TeO2 [No. 46] by DFT-PBEsol => volume of the unit cell 392.6 Å³, number of formula units Z 8, volume per atom 16.36 Å³
EuWO4 [I41/a] by DFT-PBEsol => volume of the unit cell 328.1 Å³, number of formula units Z 4, volume per atom 13.67 Å³
ordered LaNiGa0.5Al0.5 [No. 6] by DFT-r2SCAN => volume of the unit cell 357.3 Å³, number of atoms in the cell 18
BiScO3 [No. 160] by DFT-r2SCAN => volume of the unit cell (hexagonal axes) 221.4 Å³, number of atoms in the cell 15, volume per atom 14.76 Å³
ordered Ba0.5Sr0.5ZrO3 [No. 121] by DFT-r2SCAN => volume of the unit cell (20 atoms) 288.2 Å³
SnSi3O8 [No. 5] by rigid-ion Morse (force field) => volume of the unit cell 354.6 Å³, number of formula units Z 2
Cs2PbF6 [P-3m1] by r²SCAN+rVV10 => volume of the unit cell (Z = 1) 172.1 Å³
Ta4V5 [No. 164] by HSE12s (remark: doubtful: it relaxed to a cell whose proportions differ from the given one's by over 8%) => volume of the unit cell (Z = 1) 138.5 Å³
austenitic Ni2MnGa by r²SCAN+D4 => volume of the unit cell 189.9 Å³, number of formula units Z 4
Li2YAlO4 [No. 121] by DFT-r2SCAN => volume of the unit cell 163.4 Å³, number of atoms in the cell 16, volume per atom 10.21 Å³
RbSrBi [No. 189] by r²SCAN+rVV10 => volume of the unit cell 384.2 Å³, number of atoms in the cell 9
MgS [No. 186] by DFT-PBEsol => volume of the unit cell 361.0 Å³, number of formula units Z 8
HfGeSe [P4/nmm] by DFT-r2SCAN => volume of the unit cell 113.0 Å³, number of formula units Z 2, volume per atom 18.84 Å³
CsKTe [No. 216] by MACE-MPA-0 (machine-learned potential) => volume of the unit cell (Z = 4) 639.0 Å³
Ca2NiRh [R3m] by r²SCAN+rVV10 => volume of the unit cell (hexagonal axes, 12 atoms) 316.7 Å³
Cs2CdSnBr6 [Fm-3m] by WC => volume of the unit cell 1444 Å³, number of atoms in the cell 40
TaNb2N3 [P-6m2] by DFT-PBEsol => volume of the unit cell 63.90 Å³, number of atoms in the cell 6
AgAuO2 [No. 11] by r²SCAN+D3(BJ) => volume of the unit cell (Z = 4) 226.6 Å³, volume per atom 14.16 Å³
Si32C31 [No. 111] by DFT-HSE06 => volume of the unit cell 655.8 Å³, number of formula units Z 1
RbLa2CuSe4 [No. 63] by r²SCAN+rVV10 => volume of the unit cell (32 atoms) 928.6 Å³
Ti2V2NiZn [No. 119] by r²SCAN+rVV10 => volume of the unit cell (Z = 4) 334.3 Å³
ordered Hf0.2Zr0.8Se2 [No. 164] by rVV10 => volume of the unit cell (15 atoms) 390.0 Å³
VOBrCl [C2] by r²SCAN+U+rVV10 => volume of the unit cell 320.2 Å³, number of formula units Z 4
WMo3S8 [Pm] by PBE+D3(BJ) => volume of the unit cell (12 atoms) 206.6 Å³